1. Zn2FeF6 (C2/m): r2SCAN+U volume of the unit cell (18 atoms) 219.6 Å³
2. NiAlSi2P4 (I-42m): r²SCAN volume of the unit cell 286.9 Å³, number of atoms in the cell 16, volume per atom 17.93 Å³
3. β-HgS (No. 216): SevenNet-0 (machine-learned potential) volume of the unit cell 217.1 Å³, number of atoms in the cell 8, volume per atom 27.14 Å³
4. SrCo2Ge2 (No. 69): HSEsol volume of the unit cell 333.5 Å³, number of atoms in the cell 20
5. Au5Ge2As3 (No. 8): r2SCAN+rVV10 volume of the unit cell 398.2 Å³, number of atoms in the cell 20
6. MnCo7 (No. 139): r²SCAN volume of the unit cell (16 atoms) 180.2 Å³
7. LaRuIrAs2 (No. 119): GGA-PBEsol volume of the unit cell (10 atoms) 188.5 Å³, volume per atom 18.85 Å³
8. scheelite-type YAsO4: r2SCAN+rVV10 volume of the unit cell 277.4 Å³, number of atoms in the cell 24
9. HfTaVC2 (No. 160): GGA-PBEsol volume of the unit cell (hexagonal axes, Z = 3) 183.6 Å³
10. In2NAs (No. 115): PET-OMAD-S (machine-learned potential) volume of the unit cell (Z = 1) 84.90 Å³
11. ScZrSn (No. 129): r²SCAN volume of the unit cell 142.7 Å³, number of atoms in the cell 6
12. HgZnS2 (No. 156): PET-MAD-S 1.6 (machine-learned potential) volume of the unit cell 90.62 Å³, number of atoms in the cell 4
13. hexagonal Ni3In: SevenNet-l3i5 (machine-learned potential) volume of the unit cell 104.5 Å³, number of atoms in the cell 8
14. Mn2AlTe4 (No. 227): r²SCAN volume of the unit cell 1585 Å³, number of atoms in the cell 56
15. Mg2SiGeP4 (No. 82): HSE volume of the unit cell 341.2 Å³, number of formula units Z 2, volume per atom 21.32 Å³
16. hexagonal Li3P: r²SCAN volume of the unit cell (Z = 2) 117.0 Å³
17. Cs2TlAlH6 (Fm-3m): r²SCAN volume of the unit cell 688.8 Å³, number of formula units Z 4, volume per atom 17.22 Å³
18. NaLiIn2O4 (No. 82): MACE-MPA-0 (machine-learned potential) volume of the unit cell (16 atoms) 239.6 Å³, volume per atom 14.97 Å³
19. NaBaCoH6 (No. 216): GGA-PBEsol volume of the unit cell (36 atoms) 421.6 Å³
20. HfZr3 (No. 194): GGA-PBEsol volume of the unit cell (8 atoms) 178.0 Å³
21. HoOBr (P4/nmm): r2SCAN+D4 volume of the unit cell 120.9 Å³, number of atoms in the cell 6, volume per atom 20.15 Å³
22. La2NiScS5 (Cmc21): r²SCAN volume of the unit cell 753.5 Å³, number of formula units Z 4
23. InAlN2 (P-6m2): PET-OMat-S (machine-learned potential) volume of the unit cell 51.64 Å³, number of formula units Z 1
24. LiNiP2 (No. 14): GGA-PBE volume of the unit cell 225.6 Å³, number of atoms in the cell 16, volume per atom 14.10 Å³